crystal, space group, method, ε2 at 0.5 eV excluding the intraband (Drude) term, ε2 at 0.75 eV excluding the intraband (Drude) term, ε2 at 1 eV excluding the intraband (Drude) term, ε2 at 1.25 eV excluding the intraband (Drude) term, ε2 at 1.5 eV excluding the intraband (Drude) term, ε2 at 2 eV excluding the intraband (Drude) term
Ga1 Pt6 Y2, C2/m, r²SCAN, 47, 29, 30, 29, 32, 25